Calculated properties

half-Heusler HoNiBi was studied in r²SCAN, where its constant-volume heat capacity at 50 K equals 30.9 J/(mol K), its constant-volume heat capacity at 100 K equals 57.3 J/(mol K), its constant-volume heat capacity at 200 K equals 69.9 J/(mol K), its constant-volume heat capacity at 298 K equals 72.6 J/(mol K), its constant-volume heat capacity at 600 K equals 74.1 J/(mol K) and its constant-volume heat capacity at 1000 K equals 74.7 J/(mol K). The (110) facet of RuCo4Ni3 (space group Pmm2, #25) (film thickness 4.1 Å) was studied in PBEsol+DMFT, where its electronic specific-heat coefficient γ equals 173.52 mJ/(mol K²). Sc6Ru5Zn (space group Immm, #71) was studied in r²SCAN, where its convex hull distance ΔE_hull equals 0.0 meV per atom, its atomisation energy per atom equals 5.35 eV/atom, its DOS at EF equals 0.49 per eV per atom, its unenhanced Sommerfeld coefficient γ equals 13.8 mJ/(mol K²) and its calculated density equals 7.03 g/cc. Within PBEsol+DMFT, C11b Cr2Al (space group I4/mmm, #139) is found to have an electronic specific-heat coefficient γ of 9.855 mJ/(mol K²). Ni2Sb3As (space group Pm) was studied in r²SCAN, where its convex hull distance ΔE_hull equals 21 meV per atom, its atomisation energy per atom equals 3.50 eV/atom, its DOS at EF equals 0.40 per eV per atom, its unenhanced Sommerfeld coefficient γ equals 5.58 mJ/(mol K²), its calculated density equals 7.76 g/cc and its formation energy with SOC equals -0.191 eV/atom. Within PBEsol+DMFT, the (110) facet of LiMoOsAl (space group F-43m, #216) (film thickness 6.4 Å) is found to have an electronic specific-heat coefficient γ of 9.328 mJ/(mol K²). Within r²SCAN, Mg3Ag2Au4 (space group C2/c, #15) is found to have a convex hull distance ΔE_hull of 57 meV per atom, an atomisation energy per atom of 3.10 eV/atom, a DOS at EF of 0.26 per eV per atom, an unenhanced Sommerfeld coefficient γ of 5.49 mJ/(mol K²), a calculated density of 11.31 g/cc and a formation energy with SOC of -0.381 eV/atom. Within r²SCAN, BaCa3Al8 (space group R3m) is found to have a convex hull distance ΔE_hull of 45 meV per atom, an atomisation energy per atom of 3.39 eV/atom, a DOS at EF of 0.48 per eV per atom, an unenhanced Sommerfeld coefficient γ of 13.6 mJ/(mol K²) and a calculated density of 2.93 g/cc. BaCo2Ga9 (space group P6/mmm, #191) was studied in r²SCAN, where its convex hull distance ΔE_hull equals 0.0 meV per atom, its atomisation energy per atom equals 3.42 eV/atom, its DOS at EF equals 0.14 per eV per atom, its unenhanced Sommerfeld coefficient γ equals 4.0 mJ/(mol K²) and its calculated density equals 6.98 g/cc. Within r2SCAN+rVV10, TiSe3 (space group P21/m, #11) is found to have a constant-volume heat capacity at 50 K of 31.6 J/(mol K), a constant-volume heat capacity at 100 K of 63.6 J/(mol K), a constant-volume heat capacity at 200 K of 86.8 J/(mol K), a constant-volume heat capacity at 298 K of 93.6 J/(mol K), a constant-volume heat capacity at 600 K of 98.0 J/(mol K) and a constant-volume heat capacity at 1000 K of 99.2 J/(mol K). Within r²SCAN, Sc4Co3Ag (space group P4/mmm, #123) is found to have a convex hull distance ΔE_hull of 1 meV per atom, an atomisation energy per atom of 4.46 eV/atom, a DOS at EF of 0.39 per eV per atom, an unenhanced Sommerfeld coefficient γ of 7.36 mJ/(mol K²) and a calculated density of 5.78 g/cc. FeAl2 (space group Fd-3m) was studied in r²SCAN, where its convex hull distance ΔE_hull equals 69 meV per atom, its atomisation energy per atom equals 4.13 eV/atom, its DOS at EF equals 0.64 per eV per atom, its unenhanced Sommerfeld coefficient γ equals 4.53 mJ/(mol K²) and its calculated density equals 4.46 g/cc. Within r²SCAN, melt-quenched amorphous Mo3W2 (remark: a learned potential made the glass; some cells are partly ordered) is found to have a phonon entropy Sph (T = 300 K) of 4.26 k_B per atom and a zero-point energy per atom of 28.7 meV per atom. Within r2SCAN+rVV10, Ba2AgBi3 (space group Pmm2) is found to have a convex hull distance ΔE_hull of 98 meV per atom, an atomisation energy per atom of 3.25 eV/atom, a DOS at EF of 0.34 per eV per atom, an unenhanced Sommerfeld coefficient γ of 4.80 mJ/(mol K²), a calculated density of 7.64 g/cc and a formation energy with SOC of -0.703 eV/atom. V2MnCo9 (space group P4/mmm, #123) was studied in r²SCAN, where its convex hull distance ΔE_hull equals 91 meV per atom, its atomisation energy per atom equals 4.60 eV/atom, its DOS at EF equals 0.85 per eV per atom, its unenhanced Sommerfeld coefficient γ equals 24.1 mJ/(mol K²) and its calculated density equals 8.49 g/cc. CdNi2TeO6 (space group R3, #146) was studied in harmonic phonons (r2SCAN+U, with PBEsol+U's Born charges), where its upper limit over lower limit of the lowest-frequency gap in the r2SCAN+U phonon spectrum (set to 1 without a gap) equals 1.07, its phonon zero-point energy EZP from r2SCAN with a Hubbard U correction equals 66.3 meV per atom, its r2SCAN+U vibrational entropy S_vib at 298 K equals 191 J/(mol K) and its vibrational heat capacity Cv at 298 K from r2SCAN+U harmonic phonons equals 191 J/(mol K). Within r²SCAN, Li2MgIn (space group Fm-3m, #225) is found to have a convex hull distance ΔE_hull of 23 meV per atom, an atomisation energy per atom of 2.09 eV/atom, a DOS at EF of 0.29 per eV per atom, an unenhanced Sommerfeld coefficient γ of 2.72 mJ/(mol K²) and a calculated density of 3.42 g/cc. Within r²SCAN, Ca2Ni3RhSi4 (space group P-4m2, #115) is found to have a convex hull distance ΔE_hull of 23 meV per atom, an atomisation energy per atom of 4.95 eV/atom, a DOS at EF of 0.38 per eV per atom, an unenhanced Sommerfeld coefficient γ of 8.8 mJ/(mol K²) and a calculated density of 5.15 g/cc. Within PET-OMAD-S (machine-learned potential), 3C-SiC is found to have a mean linear expansion coefficient α at room temperature of 2.398 10⁻⁶/K, a thermodynamic Grüneisen parameter γth at room temperature of 0.696, a Cp at room temperature of 27.46 J/(mol K) and an entropy at 298.15 K of 17.318 J/(mol K). When it is measured, the linear thermal expansion coefficient is 4.5 10⁻⁶/K (β, 293 to 1273 K, whisker), the heat capacity is 26.8 J/(mol K) (β (3C), single crystal) and the standard entropy is 16.61 J/(mol K) (cubic, beta, 298.15 K). When SiC (phase not stated) is measured, the Grüneisen parameter is 0.76 (300 K). Ta5NbC6 (space group C2/m) was studied in r²SCAN, where its convex hull distance ΔE_hull equals 5 meV per atom, its atomisation energy per atom equals 8.34 eV/atom, its DOS at EF equals 0.28 per eV per atom, its unenhanced Sommerfeld coefficient γ equals 8.0 mJ/(mol K²), its calculated density equals 13.3 g/cc and its formation energy with SOC equals -0.675 eV/atom. Within r²SCAN, ScHfRhZn (space group P4mm, #99) is found to have a convex hull distance ΔE_hull of 33 meV per atom, an atomisation energy per atom of 4.97 eV/atom, a DOS at EF of 0.75 per eV per atom, an unenhanced Sommerfeld coefficient γ of 7.04 mJ/(mol K²), a calculated density of 9.26 g/cc and a formation energy with SOC of -0.645 eV/atom. Y2AgZn16 (space group R3m, #160) was studied in r²SCAN, where its convex hull distance ΔE_hull equals 0.0 meV per atom, its atomisation energy per atom equals 2.10 eV/atom, its DOS at EF equals 0.27 per eV per atom, its unenhanced Sommerfeld coefficient γ equals 12.0 mJ/(mol K²) and its calculated density equals 7.45 g/cc. Within r2SCAN+rVV10, Li(NH3)I (space group Cmc21, #36) is found to have a vibrational entropy at 50 K of 28.2 J/(mol K), a vibrational entropy at 100 K of 60.6 J/(mol K), a vibrational entropy at 200 K of 108.0 J/(mol K), a vibrational entropy at 298 K of 141.6 J/(mol K), a vibrational entropy at 600 K of 210.0 J/(mol K) and a vibrational entropy at 1000 K of 267.6 J/(mol K). TiNbS (space group P4/nmm) was studied in PBEsol+DMFT, where its electronic specific-heat coefficient γ equals 4.743 mJ/(mol K²).